Ho<sub>5</sub>NiPb<sub>3</sub> (P6<sub>3</sub>/mcm)
functional: r²SCAN
remark: metallic, and in good metals electrons carry most of the heat
Pugh ratio (K/G): 1.76
v<sub>l</sub>: 3.30 km s⁻¹
shear wave velocity: 1.88 km s⁻¹
Debye-averaged speed of sound: 2.09 km s⁻¹
Debye temperature (Θ<sub>D</sub>): 209 K
κ<sub>L</sub>,min: 0.44 W m-1 K-1

USeBr (P-1)
functional: r²SCAN+rVV10
hole effective mass m<sub>h</sub>* at 12° from the (001) normal: 5.2 m₀
hole mass 8° off [1−10]: 9.1 m₀
hole mass 15° off [110]: 12 m₀